First-principles data

Task: estimate the the learned potential PET-OMATPES, at its own relaxed structure and not DFT's result for MgFeCu2 in P1.
Answer: MLIP-relaxed volume 13.46 A^3/atom, formation energy ΔEf with structures relaxed and evaluated by a machine-learned interatomic potential -0.026 eV/atom and energy relative to competing phases from a machine-learning potential at its own optimized geometries 77 meV/atom

Task: estimate the PBEsol + SOC result for NaCl-type scandium bismuthide.
Answer: electrical resistivity at 300 K 22.0 μΩ·cm

Task: estimate the DFT-r2SCAN result for Ti₈ON₄ in P-4m2.
Answer: maximum ρλ over the transport axes 18.2 ×10⁻¹⁶ Ω m²

Task: estimate the HSE06 + SOC result for holes in ZnCd₂Se₃ in Imm2.
Answer: thermoelectric power at 900 K and a carrier density of 1e+18 cm⁻³ 667 μV K⁻¹, thermoelectric power at 900 K and a carrier density of 1e+19 cm⁻³ 470 μV K⁻¹, thermoelectric power at 900 K and a carrier density of 1e+20 cm⁻³ 279 μV K⁻¹ and thermoelectric power at 900 K and a carrier density of 1e+21 cm⁻³ 126 μV K⁻¹

Task: estimate the MACE-MPA-0+D3(BJ) (machine-learned potential) result for InAuSe₂ in Fmm2.
Answer: volume 28.1 A^3/atom

Task: estimate the DFT-r2SCAN result for Ru₄MgSr₁₀O₂₀ in I4/m.
Answer: shear modulus G 75.2 GPa, Young modulus 190 GPa, Poisson's coefficient ν 0.26, density ρ 5.63 g cm⁻³, bulk modulus (K) 134 GPa and A^U 0.13

Q: What does r2SCAN+rVV10 give for Ge₃As₂P in C2/m?
A: The calculated energy band gap of an isolated layer is 1.89 eV and the calculated minimum vertical band gap of the free-standing layer is 1.97 eV.

Q: What does r2SCAN and r2SCAN+rVV10 give for diindium triselenide (In₂Se₃) in Imm2?
A: The electronic part of the relative permittivity (εel) is 7.04, the ε_ionic is 4.93, the refractive index is 2.65, the birefringence Δn is 0.033, the electronic zero-frequency reflectivity R(0) is 0.205 and the αel is 23.2 Å³ per formula unit.
Measurements on In2Se3 (phase not stated) find an electronic permittivity of 9.53.

Task: estimate the DFT-r2SCAN result for AlTaB₄ in Immm.
Answer: average Bader charge of Ta 1.41 e, average Bader charge of Al 2.34 e and average Bader charge of B -0.94 e

Q: What does DFT-r2SCAN give for a dilute Au solute in B2 NiAl in Pm-3m (remark: it replaces Ni; with a chemical potential of -0.83 eV for the replaced atom)?
A: The solution energy E_sol (elemental solute reference) is 0.37 eV.

Q: What does DFT-HSE06 give for BeMgSi₂As₄ in I-4?
A: The calculated direct band gap is 1.79 eV and the calculated band gap with SOC is 1.69 eV.

Q: What does r2SCAN+rVV10 give for the 99Ru Mössbauer spectrum of Y6RuTe2 in P-62m?
A: The Ru Mössbauer shift δ (w.r.t. Ru metal) is 0.19 mm/s, the signed quadrupole coupling constant (QCC) of Ru is 0.71 mm/s, the EFG Vzz (Ru) is 9.21 ×10²¹ V/m² and the η of the EFG at Ru is 0.00.

Task: estimate the DFT-r2SCAN result for ZrNp₃Rb₂O₁₂ in R-3m.
Answer: E above hull 40 meV/atom, cohesive energy per atom 6.02 eV/atom, density ρ 5.93 g cm⁻³ and ΔHf (incl. SOC) -3.052 eV/atom

Q: What does DFT-r2SCAN give for CaLa3In12 in P4/mmm?
A: The n(In 5p) per atom summed over filled states is 1.9 and the barycentre of the filled part of the In 5p band referenced to the Fermi energy is -2.54 eV.

Q: What does vdW-DF-cx give for FeCaSi₂O₆ in C2/c?
A: The calculated direct band gap is 0.55 eV.

Q: What does DFT-r2SCAN give for Rh₂MoV in Cmmm?
A: The DOS at the Fermi level is 0.80 per eV per atom.

Task: estimate the DFT-PBEsol result for CmPt2 in Fd-3m (at 12 GPa).
Answer: volume 17.5 A^3/atom

Task: estimate the r2SCAN+rVV10 result for Pu₃NpK₃Te₈ in R-3m.
Answer: Np–Te nearest-neighbor distance 3.07 Å, Pu–Te nearest-neighbor distance 3.14 Å and K–Te nearest-neighbor distance 3.50 Å

Task: estimate the DFT-r2SCAN result for SnAg₆F₁₂ in R-3.
Answer: magnetic moment 0.11 μB/atom

Task: estimate the HSE06 + SOC result for the GaAs/AlAs₀.₉₃₇₅Sb₀.₀₆₂₅ interface (substrate: AlAs(001)).
Answer: electron barrier from GaAs into AlAs₀.₉₃₇₅Sb₀.₀₆₂₅ 0.0944 eV, hole barrier from GaAs into AlAs₀.₉₃₇₅Sb₀.₀₆₂₅ 0.437 eV, calculated bandgap of GaAs 1.27 eV and calculated bandgap of AlAs₀.₉₃₇₅Sb₀.₀₆₂₅ 1.80 eV

Q: What does DFT-PBEsol give for CdGePAs in I212121?
A: The softest optical mode frequency at q = 0 (negative if unstable) is 48.94 cm^-1.

Q: What does MACE-MPA-0 (machine-learned potential) give for indium monosulfide (InS) in Pnnm (-0.5% biaxial strain in the (001) plane)?
A: The E_strain is 0.367 meV/atom and the mean biaxial stress (tension positive) is -0.465 GPa.

Q: What does DFT-r2SCAN give for gadolinium aluminate (GdAlO₃) in R-3c?
A: The magnetic moment is 0.00 μB/atom.

Task: estimate the DFT-HSE06 result for Fe2Ti2O7 in C2/m.
Answer: electronic part of the relative permittivity (εel) 4.75, refractive index 2.18, birefringence Δn 0.130, electronic zero-frequency reflectivity R(0) 0.138 and αel 17.9 Å³ per formula unit

Q: What does r2SCAN+rVV10 give for stibnite-type BiSbSe₃?
A: The bulk modulus B0 is 30 GPa.

Q: What does DFT-HSE06 give for Zn₂SiS₄ in I-4?
A: The calculated band gap Eg is 3.80 eV.

Q: What does r2SCAN+rVV10 give for neutral Ti on the Al site (Ti_{Al}) (site 2 of 2) in Al₂Co₂Ir₂MnTi in P-4m2 (32-atom cell)?
A: The density of states within about 0.4 eV of the Fermi energy is 0.199 states/eV per atom, the spin polarization near EF is 84.20 %, the total spin magnetic moment of the cell is 21 μB and the largest single-site spin moment (m_max) is 3.482 μB.

Task: estimate the DFT-r2SCAN result for Mn₁₂Ti₂P₇ in P-6.
Answer: average Bader charge of Ti 1.47 e, average Bader charge of Mn 0.53 e and average Bader charge of P -1.33 e

Q: What does strained cells' stresses (r2SCAN+rVV10) give for HgMgTe₂ in I-42d (temperature: 600, bands: hse06, carriers: holes, doping: 19)?
A: The P-wave modulus (AMSET input) is 58 GPa.

Task: estimate the r2SCAN+U result for Cr₂Al₄O₉(01-11) surface in P-3c1 (terminated by a half layer of O, with Al, a half layer of O and O beneath).
Answer: vertical relaxation of surface oxygen (negative towards the centre of the slab) -0.04 Å

Task: estimate the TPSS result for InNbPt2 in P4/mmm.
Answer: volume 17.0 A^3/atom

Task: estimate the DFT-r2SCAN result for Ga₄Pd₃MgCa₂ in P-4m2.
Answer: real part of the dielectric function at 633 nm -15 and imaginary part of the dielectric function at 633 nm 8.2